First-principles data

GGA-PBEsol predicts that TiTaNb$_2$Co$_4$ (space group Amm2) has a conventional cell volume of 213.7 Å³ and a number of formula units Z of 2.